## Y4CaS7 [Cm]
r2SCAN results
spontaneous polarization Ps: 31.0 μC/cm²
barrier height for polarisation switching, upper bound: 32.6 meV atom⁻¹
polar double-well depth (upper bound): 13.7 meV atom⁻¹
upper bound on the theoretical polarization switching field: 29.5 MV/cm
E_nonpolar − E_polar: 13.7 meV atom⁻¹